Compound; Space group; Theory; Result
GeSi₂O₆; C222, orthorhombic; SevenNet-l3i5 (machine-learned potential); "unit cell volume (Z = 2) 267.8 Å³; volume per atom 14.88 Å³"
Ba₃MgSi₂; P2₁/m, monoclinic; PBE; "volume of the conventional unit cell (Z = 2) 396.7 Å³; volume per atom 33.06 Å³"